{"formula": "BaBiNiO4", "sg": "Pnma", "xc": "r2SCAN", "magnetic moment [μB/formula unit]": 0.00}
{"formula": "KMn4O8", "sg": "C2/m", "xc": "HSE06", "magnetic moment [μB/formula unit]": 5.00}
{"formula": "Br4Cs2Mo", "sg": "P4/mmm", "xc": "r²SCAN+rVV10", "magnetic moment [μB/formula unit]": 0.00}
{"formula": "ferric chloride", "sg": "Pnnm", "xc": "r²SCAN+rVV10", "magnetic moment [μB/formula unit]": 0.00}
{"formula": "F6InRbTi", "sg": "F-43m", "xc": "r²SCAN+U", "magnetic moment [μB/formula unit]": 0.00}
{"formula": "Ag24IrP7Te32", "sg": "P1", "xc": "r²SCAN+rVV10", "magnetic moment [μB/formula unit]": 0.00}
{"formula": "BiHf", "sg": "Cmcm", "xc": "r2SCAN", "magnetic moment [μB/formula unit]": 0.00}
{"formula": "O4PdV", "sg": "I4_1md", "xc": "r2SCAN", "magnetic moment [μB/formula unit]": 0.00}